Computed values

Pd-Al-Sn compound Pd8AlSn2 in Immm by DFT (r2SCAN) => bare Drude plasma energy 5.13 eV, minimum unscreened plasma energy over polarizations 4.72 eV, localized surface plasmon resonance quality factor −ε_1/ε_2 at 633 nm 0.40, percentage of solar radiation absorbed by an opaque slab 35 %, luminous transmittance of a 10 nm thick film 25 %, width of the hyperbolic frequency range 0.00 eV
Sc-In compound Sc7In in Fm-3m by DFT (r2SCAN) => perceptual lightness L* 77, a* (CIELAB colour) 3, yellowness (b*) 10, CIELAB chroma C* 10